First-principles data

* Pt2PdAl in P4/mbm: mBEEF unit-cell volume 114.4 Å³, number of formula units Z 2
* Pb2HfTiO6 in #14: SevenNet-0+D3(BJ) (machine-learned potential) unit-cell volume (20 atoms) 261.2 Å³, volume per atom 13.06 Å³